Q: What does Boltzmann equation in r2SCAN+U give for Na2CuO2 in Immm (temperature: 300)?
A: The mean relative phonon linewidth at room temperature (r2SCAN+U) is 2.4 % and the wave-like tunneling fraction of the lattice thermal conductivity at room temperature from the Boltzmann transport equation with r2SCAN+U is 1.70 %.